HSE06 hybrid DFT gives CrYKO₃ (space group Imm2, orthorhombic) (remark: not the ground state) a net moment of 4.00 μB/formula unit.

r2SCAN+rVV10 predicts that CeLaNa₂Se₄ (space group P2/m, monoclinic) has a net moment of 0.00 μB/formula unit.

r2SCAN+rVV10 gives ZrTaV2Se6 (space group P3) (remark: the magnetic order is undecided) a net moment of 0.17 μB/formula unit.

r2SCAN meta-GGA predicts that Pt₈MoCrV₂ (space group Fmmm, orthorhombic) (remark: not the ground state; doubtful) has a net moment of 0.53 μB/formula unit.

r2SCAN+rVV10 predicts that IrSrH₇ (space group Cmcm, orthorhombic) has a net moment of 0.00 μB/formula unit.

r2SCAN meta-GGA gives ScSb₂ (space group I4/mcm, tetragonal) a net moment of 0.00 μB/formula unit.

revPBE predicts that Mn2Pt3Ni3 (space group Pmmm) has a net moment of 9.48 μB/formula unit.

r2SCAN+rVV10 gives BaTiS₃ (barium titanium sulfide) (space group P6₃mc, hexagonal) a net moment of 0.00 μB/formula unit.

r2SCAN+rVV10 predicts that Sn₃VS₃Se₅ (space group Pm, monoclinic) (remark: another spin order may be lower) has a net moment of 1.00 μB/formula unit.

optB88-vdW predicts that Ni₂Co₃Rh (space group Amm2, orthorhombic) has a net moment of 7.11 μB/formula unit.

HSE06 hybrid DFT gives NiGeO₃ (space group R3̄, rhombohedral) a net moment of 0.00 μB/formula unit.

DFT (PBEsol) gives CrCoSb (space group Pnma, orthorhombic) a net moment of 0.00 μB/formula unit.

r2SCAN meta-GGA predicts that CoMnNb (space group Cmcm, orthorhombic) (remark: the magnetic order is undecided) has a net moment of 0.76 μB/formula unit.

r2SCAN+rVV10 predicts that Cr2S2IBr (space group Pmm2) has a net moment of 6.0 μB/formula unit.

r2SCAN meta-GGA gives Au₄Ag₁₂Te₇Se (space group R32, rhombohedral) a net moment of 0.00 μB/formula unit.

r2SCAN meta-GGA predicts that VZr₅Ba₂₄O₃₆ (space group P1̄, triclinic) (remark: the magnetic order is undecided) has a net moment of 1.00 μB/formula unit.

DFT (PBEsol) gives Mn3Co4 (space group I4mm) (remark: another spin order may be lower) a net moment of 12.00 μB/formula unit.

HSE06 hybrid DFT predicts that PaRbS₃ (space group Pm3̄m, cubic) has a net moment of 0.00 μB/formula unit.

DFT (PBE) predicts that MoThB₄ (space group Cmmm, orthorhombic) has a net moment of 0.00 μB/formula unit.

HSE06 hybrid DFT predicts that SrLiP (space group P6̄m2, hexagonal) has a net moment of 0.00 μB/formula unit.

DFT (PBE) gives alpha-AlLiSi₂O₆ a net moment of 0.00 μB/formula unit.

BLYP predicts that Ru₂LaKSe₆ (space group P4/mmm, tetragonal) (remark: another spin order may be lower) has a net moment of 1.87 μB/formula unit.

DFT (PBEsol) predicts that MnYCu₂Se₄ (space group I4̄2m, tetragonal) (remark: another spin order may be lower) has a net moment of 4.0 μB/formula unit.

r2SCAN meta-GGA gives Cr₄Al₃GaMg₄S₁₆ (space group P2/m, monoclinic) a net moment of 0.00 μB/formula unit.

r2SCAN meta-GGA predicts that MgZnNiPtS4 (space group P42nm) has a net moment of 0.00 μB/formula unit.

rev-vdW-DF2 gives LuOBr (lutetium oxybromide) (space group P4/nmm, tetragonal) a net moment of 0.00 μB/formula unit.

r2SCAN meta-GGA predicts that ZrVCrN₃ (space group P3m1, trigonal) (remark: another spin order may be lower) has a net moment of 4.27 μB/formula unit.

r2SCAN meta-GGA predicts that CdNaF₃ (space group R3̄, rhombohedral) has a net moment of 0.00 μB/formula unit.

r2SCAN meta-GGA predicts that ZnMnSc₆N₂ (space group R32, rhombohedral) (remark: another spin order may be lower) has a net moment of 4.40 μB/formula unit.

r2SCAN meta-GGA predicts that Y2MgRu2 (space group Immm) has a net moment of 0.00 μB/formula unit.

r2SCAN+rVV10 predicts that In₃AsSe₆ (space group P1̄, triclinic) has a net moment of 0.00 μB/formula unit.

r2SCAN meta-GGA predicts that AgIn11(PF6)12 (space group P-3m1) has a net moment of 0.00 μB/formula unit.